fully quasi-harmonic phonons in HSE06+D3 (with r2SCAN's k-mesh correction) predicts that AlSSi (space group R$\bar{3}$m, no. 166) has an average linear thermal expansion coefficient at 300 K (HSE06, full QHA) of 4.6 ×10⁻⁶ K⁻¹. fully quasi-harmonic phonons in HSE06 (with r2SCAN's k-mesh correction) gives O$_5$ScSiY (space group C2/c, no. 15) an average linear thermal expansion coefficient at 300 K (HSE06, full QHA) of 5.6 ×10⁻⁶ K⁻¹.